First-principles data

| Crystal | Space group | Theory | Result |
|---|---|---|---|
| AlNaK2As2 | Ibam | PBE0 | cell volume 654.2 Å³; number of formula units Z 4; volume per atom 27.26 Å³ |
| CuLaAg | P4/nmm | r2SCAN+SOC | unit cell volume (6 atoms) 136.1 Å³; volume per atom 22.68 Å³ |
| Si2STeSe2 | Cm | PET-OMAD-S+D3(BJ) (machine-learned potential) | unit cell volume 307.6 Å³; number of atoms in the cell 12 |
| Al2GaSb3 | Cc | GGA-PBEsol | cell volume V 698.0 Å³; number of atoms in the cell 24 |
| Cu5IrMoW | Amm2 | PET-OMat-S (machine-learned potential) | volume of the conventional unit cell 213.3 Å³; number of formula units Z 2; volume per atom 13.33 Å³ |
| Sn2Hf5Te3S9 | Cm | r²SCAN | unit cell volume 1064 Å³; number of formula units Z 2 |
| Al3Cu2Ti | P4/mmm | r²SCAN | unit cell volume 83.66 Å³; number of atoms in the cell 6; volume per atom 13.94 Å³ |
| Ni2Sn | P63/mmc | r²SCAN | volume of the conventional unit cell 81.60 Å³; number of formula units Z 2 |
| Rb6Ni5O11 | P-1 | r2SCAN+U | unit cell volume (Z = 2) 885.7 Å³ |
| Cu2Pt2Ba | I4/mmm | GGA-PBEsol | unit cell volume (Z = 2) 192.5 Å³; volume per atom 19.25 Å³ |
| MgLiKO2 | C2/m | HSE | cell volume V (Z = 4) 260.1 Å³ |
| Y4Ru3In | P4/mmm | LDA | cell volume V 159.2 Å³; number of atoms in the cell 8 |